Simulation summary

| Compound | Space group | Method | Theoretical E_g^dir (with SOC) [eV] |
|---|---|---|---|
| Cs2F5NaOSn | #107 | r2SCAN | 3.54 |